Simulation summary

Within MACE-MPA-0 (machine-learned potential), TiCoPtZn [I-4m2] is found to have a cell volume of 110.8 Å³ and a number of atoms in the cell of 8.

Zr2SnCaO6 [P4/mmm] was studied in PBE, where its cell volume equals 143.9 Å³ and its number of formula units Z equals 1.